DFT results

- orthorhombic BaLu$_{2}$Te$_{4}$ [Pnma], start: r²SCAN: G0W0@r2SCAN least direct gap by G0W0 from r2SCAN 1.81 eV, excess of the least direct gap over the band gap by G0W0 from r2SCAN 0.00 eV
- trigonal K$_{34}$Cd$_{5}$SiO$_{24}$ [P31m]: r2SCAN density 3.01 g/cm³, energy above competing phases 20 meV/atom, cohesive energy 3.05 eV/atom